r2SCAN+rVV10 run on orthorhombic TiGaGe [#63] finished: total spin moment = 0.00 μB/formula unit
hybrid DFT (HSE06) run on CsRb2MnO4 [I-42m] (remark: other calculations of this phase find no net moment) finished: magnetic moment = 2.0 μB/formula unit